First-principles data

Crystal; Symmetry; Method; Result
AgBa₆I₃Te₂; #12; r2SCAN+rVV10; "unit cell volume 1029 Å³; number of atoms in the cell 24"
CdInO₄Sc; #160; LDA; "unit-cell volume (hexagonal axes) 277.2 Å³; number of atoms in the cell 21; volume per atom 13.20 Å³"
Ca₄CuGa; #97; r2SCAN; "cell volume V 357.7 Å³; number of formula units Z 2; volume per atom 29.81 Å³"
AlLuNbZr; #25; PBE; "cell volume (Z = 1) 84.95 Å³; volume per atom 21.24 Å³"